We ran r2SCAN on CaHfGe2O7 [C2] and found that its powder d_eff is 0.77 pm/V, its max. d_SHG (all polarizations parallel) is 1.09 pm/V and its Miller δ is 0.059 pm/V.
When Hf2TiSe3S3 [P1] (at 3 GPa) is calculated with PET-OMAD-S+D3(BJ) (machine-learned potential) (remark: without LO-TO splitting), the maximum zone-center phonon frequency (no LO-TO splitting) is 342 cm⁻¹.
We ran r2SCAN on Mg2BN2Br [C2/c] (at 300 K) and found that its cubic anharmonic force as a percentage of the harmonic force at classical thermal displacements is 15, its percentage contribution of four-phonon processes to the scattering of heat-carrying phonons is 18 and its tunnelling contribution as a percentage of thermal conductivity is 6.
We ran r2SCAN on LaNiIn4 [Cmcm] and found that its 5d-projected electron count per La site in the occupied bands is 2.3, its EF-referenced center of mass of the occupied La 5d partial DOS is -2.31 eV, its 4f-projected electron count per La site in the occupied bands is 0.2, its EF-referenced center of mass of the occupied La 4f partial DOS is -1.30 eV, its 3d-projected electron count per Ni site in the occupied bands is 8.9 and its EF-referenced center of mass of the occupied Ni 3d partial DOS is -1.84 eV.